Simulation summary

With DFT-r2SCAN, we obtain for TiC₂O₆ in P2₁/c a Fröhlich coupling constant α for electrons of 2.54, an electron-polaron binding energy Eb of 242 meV, a polaron-renormalized electron effective mass of 1.7 m_e, an αh of 3.64, a binding energy E_pol of a hole polaron of 353 meV and a hole-polaron mass m_pol of 4.7 m_e.